DFT results

When tetragonal Sc3ZrCu2 in P4/mmm is calculated with r2SCAN meta-GGA, the average volume per atom is 19.2 A^3/atom.
When monoclinic PdAuGa2 in P21/m is calculated with r2SCAN meta-GGA, the formation enthalpy is -0.34 eV atom⁻¹.
When monoclinic CoNb8Si2Te8 in C2 is calculated with r2SCAN+rVV10, the formation enthalpy is -0.63 eV atom⁻¹.
We ran r2SCAN+rVV10 on monoclinic Zr3Te4 in C2/m and found that its Drude plasma frequency is 2.12 eV, its root-mean-square Fermi velocity is 3.03 ×10⁵ m/s, its product of electrical resistivity ρ and carrier mean free path λ is 35.8 ×10⁻¹⁶ Ω m², its lowest free-carrier plasma energy is 1.34 eV, its maximum plasma frequency is 2.51 eV and its product of resistivity and electron mean free path along the most favourable axis is 25.9 ×10⁻¹⁶ Ω m².
When Ba4Ta2WO12 in R3m is calculated with r2SCAN meta-GGA, the bulk modulus divided by modulus of rigidity is 1.87, the speed of longitudinal sound waves is 5.12 km/s, the shear wave velocity is 2.86 km/s, the average sound velocity is 3.19 km/s, the Debye characteristic temperature is 391 K and the minimum lattice thermal conductivity κ_min is 1.0 W/(m K).
When orthorhombic KBC4O8 in Cmcm is calculated with r2SCAN meta-GGA, the modulus of rigidity is 9.1 GPa, the Young's modulus is 23.2 GPa, the Poisson ratio (ν) is 0.27, the crystal density is 2.03 g cm⁻³, the bulk modulus is 14.5 GPa and the universal anisotropy index (5G_V/G_R + K_V/K_R − 6) is 8.8.
We ran HSE06 hybrid DFT on orthorhombic CsBaCoF6 in Imma and found that its theoretical E_g^dir is 4.03 eV.
We ran r2SCAN meta-GGA on tetragonal LiBaAgAs2 in I-4m2 and found that its resistivity–mean free path product along the worst axis is 131 ×10⁻¹⁶ Ω m².
We ran r2SCAN+rVV10 with HSE06 band edges on W on the S site in I-copper tungsten sulfide in I-42m (remark: further charges may be stable) and found that its number of unpaired electrons per defect of charge +2 is 2, its number of unpaired electrons per defect of charge 0 is 2 and its number of unpaired electrons per defect of charge -1 is 1.
We ran Boltzmann equation in r2SCAN on tetragonal CrGeO4 in I41md and found that its off-diagonal share of the lattice thermal conductivity at 300 K from r2SCAN Boltzmann transport is 2.31 % and its mean relative phonon linewidth at 300 K (BTE, r2SCAN) is 0.98 %.
We ran r2SCAN meta-GGA on a Ca vacancy in alpha-calcium fluoride (remark: the host may rearrange around v_Ca(+1); a lower state of v_Ca(+1) may be missing; the host may rearrange around v_Ca(0)) and found that its (0/+1) donor level above the valence band is 0.13 eV.
We ran HSE06 hybrid DFT on zavaritskite (bismuth oxyfluoride) and found that its electronic contribution to the dielectric constant is 4.36, its real part of the refractive index is 2.09, its double refraction is 0.197, its below-bandgap Fresnel reflectance is 0.124 and its clamped-ion polarisability is 5.49 Å³ per formula unit. As measured, BiOF (P4/nmm) has a refractive index of 2.213 (zavaritskite, at 589 nm).
We ran r2SCAN+rVV10 on CsAgPaTe3 in P21/m and found that its formation enthalpy is -0.99 eV atom⁻¹.
We ran HSE06 hybrid DFT on Cr on Cu's site in Cu2S in P43212 (remark: further charges may be stable) and found that its (0/+1) donor level above the valence band is 0.64 eV and its donor ionization energy (0/+1) is 1.09 eV.
When tetragonal Cr2MoO6 in P42/mnm (temperature: 300) is calculated with Boltzmann equation in PET-OMat, on a structure that the potential relaxed and DFT didn't, the coherence (tunnelling) conductivity normalised to total κ_L at 300 K (BTE, MLIP force constants) is 1.55 %, the Γ_4ph/Γ_total of heat-carrying modes (300 K, BTE, ML potential) is 2.4 %, the mean free path above which phonons carry half of the heat at 300 K (Boltzmann transport, machine-learned potential) is 85.8 nm, the κ_lat (a axis, 300 K, MLIP-BTE) is 23.97 W/(m K), the bb component of the lattice thermal conductivity tensor at 300 K (BTE with MLIP force constants) is 23.97 W/(m K) and the c-axis lattice thermal conductivity at 300 K from the Boltzmann transport equation with a machine-learned potential is 31.20 W/(m K).
When Sr on the Ag site in tetragonal AgZnVO4 in I-4 is calculated with r2SCAN with HSE06 band edges (remark: further charges may be stable), the full width at half maximum of the emission band at 300 K for hole capture at charge 0 is 0.55 eV.
When Zn2OTe in I-42d is calculated with r2SCAN meta-GGA, the net magnetic moment μ is 0.00 Bohr magnetons per atom.
We ran r2SCAN+rVV10 on Ti5Si4(001) deposited on Tm(10-11) and found that its interface separation energy is 3.09 J/m2, its shortest nearest-neighbor distance across the interface is 2.75 Å and its work function difference (Ti5Si4 minus Tm) is 1.09 eV.
When Co2Al9(001) deposited on ZnRh2O4(100) is calculated with r2SCAN+rVV10, the shortest nearest-neighbor distance across the interface is 1.82 Å and the interface dipole potential step ΔV is -0.62 eV.
When orthorhombic molybdenum trioxide is calculated with r2SCAN meta-GGA, the crystal density is 4.60 g cm⁻³ and the E_coh is 5.58 eV atom⁻¹. When it is measured, the density is 4.72 g/cm³ (molybdite) and the cohesive energy is 5.5367 eV per atom (rhombic, 0 K).
When monoclinic SmBiO3 in C2/m is calculated with r2SCAN meta-GGA, the formation enthalpy is -2.51 eV atom⁻¹.
When the (0 1 -1) surface plane of triclinic ordered In0.25Ga1.75O3 in P-1 (4 Ga termination above O, from the bulk band edges) is calculated with r2SCAN meta-GGA, the surface electron affinity χ is 5.44 eV.
We ran r2SCAN + spin-orbit coupling on monoclinic Tl4UO2(CO3)3 in C2/c and found that its valence-band spin splitting is 0.00 meV, its k-linear spin-splitting coefficient of the valence band is 0.00 eV Å, its spin splitting of the conduction band is 0.00 meV and its linear spin-splitting coefficient of the conduction band is 0.00 eV Å.
We ran r2SCAN meta-GGA on monoclinic CeCuSe2 in P21/c and found that its number of electrons in occupied 5d states per Ce atom is 1.8, its number of electrons in occupied 4f states per Ce atom is 1.2, its mean energy of the filled cerium 4f states measured from the valence band edge is -0.38 eV, its number of electrons in occupied 3d states per Cu atom is 9.8, its mean energy of the filled copper 3d states measured from the valence band edge is -2.59 eV and its number of electrons in occupied 4p states per Se atom is 4.7.
When Ta on the Hf site (site 4 of 4) in trigonal ordered HfS1.5Se0.5 in P3m1 (site fraction 1/12) is calculated with r2SCAN+D3(BJ) (remark: doubtful: the moment doesn't fit the electron count, so bands are partly filled on this k-mesh), the M_tot per cell is 0.624 Bohr magnetons and the largest local spin magnetic moment μ_spin is 0.243 Bohr magnetons.
When the (0 1 0) surface plane of orthorhombic GeO2 (germanium dioxide) in Pna21 (O termination above Ge, O and O, from the bulk band edges) is calculated with HSE06 hybrid DFT, the surface ionization energy is 11.14 eV.
When orthorhombic Be2ZnSSe2 in Cmc21 is calculated with r2SCAN meta-GGA, the wavenumber of the lowest-lying optical phonon at the Brillouin zone centre (negative if imaginary) is 84.61 cm⁻¹, the ε_∞ (isotropic average) is 5.609 and the long-wavelength refractive index n_∞ averaged over polarisation directions is 2.368.
When monoclinic Fe5Co2Ni3 in C2/m is calculated with r2SCAN meta-GGA, the μ_Co is 1.94 Bohr magnetons.
When monoclinic Co2PdSe6 in C2/m is calculated with r2SCAN+rVV10, the mean Bader effective charge Q_B of Co is 0.55 e, the mean Bader effective charge Q_B of Pd is 0.27 e and the mean Bader effective charge Q_B of Se is -0.23 e.
We ran MACE-MPA-0 (machine-learned potential) on La2CoSn in Pnma and found that its formation enthalpy is -0.51 eV atom⁻¹.
When orthorhombic HfSnO4 in Pmn21 (+3% [001] uniaxial strain, lateral dimensions fixed) is calculated with AM05, the theoretical VBM–CBM gap is 2.09 eV.
We ran r2SCAN meta-GGA on tetragonal Nd2MoC2 in P42/mnm and found that its EFG tensor eigenvalue V_zz for Mo is -8.01 ×10²¹ V/m², its asymmetry parameter η of the Mo EFG tensor is 0.57, its absolute value of the nuclear quadrupole coupling constant of molybdenum is 4.26 MHz and its frequency of the uppermost Mo NQR line is 1.21 MHz.